DFT results

[r2SCAN+rVV10] CuSc₁₅Ge₈Se₃₂ [C2/m]: volume of the conventional unit cell (112 atoms) = 2801 Å³
[PBEsol] Mg₅Ag₆Pb [C2/m]: conventional cell volume = 443.8 Å³, number of formula units Z = 2